First-principles data

[PBEsol] cubic TaRu3C [Pm-3m, no. 221]: net moment per formula unit = 0.00 μB
[r2SCAN] rhombohedral trithorium tetranitride [R-3m, no. 166]: total magnetic moment per formula unit = 0.00 μB